Simulation summary

Crystal, Space group, Method, Result
Sc₃Pd₂Al₃Si, P6̄2m, DFT (r2SCAN), field gradient Vzz (Si) 0.73 ×10²¹ V/m²; field gradient's asymmetry (Si) 0.00
Y₂CoAlO₆, P2₁/c, r2SCAN+U, field gradient Vzz (Y) -6.74 ×10²¹ V/m²; field gradient's asymmetry (Y) 0.24; field gradient Vzz (Co) 0.84 ×10²¹ V/m²; field gradient's asymmetry (Co) 0.33; quadrupole coupling size (Co) 8.53 MHz; highest NQR line (Co) 1.81 MHz
Cs₆CdCl₈, Fm3̄m, r2SCAN+rVV10, field gradient Vzz (Cs) 8.35 ×10²¹ V/m²; field gradient's asymmetry (Cs) 0.65; quadrupole coupling size (Cs) 0.692 MHz; highest NQR line (Cs) 0.142 MHz; field gradient Vzz (Cd) 0.00 ×10²¹ V/m²
Ra₂CeRuO₆, Fm3̄m, DFT (r2SCAN), field gradient Vzz (O) 5.09 ×10²¹ V/m²; field gradient's asymmetry (O) 0.21; quadrupole coupling size (O) 3.15 MHz; highest NQR line (O) 0.937 MHz